Simulation summary

Ba3Pt2Sn4 [C2/m]; r2SCAN; elastic constant (C44): 21.0 GPa; elastic constant (C55): 18.1 GPa; elastic constant (C66): 25.4 GPa; elastic constant (C15): 3.9 GPa; elastic constant (C25): -12.7 GPa; elastic constant (C35): -2.8 GPa
CrI3(0001)/Si(111); r²SCAN+rVV10; shortest distance across: 3.65 Å